## Al4InTl3Na4K4F24 [P-43m, #215]
r2SCAN+rVV10, for its lowest face results
surface energy: 0.55 J/m²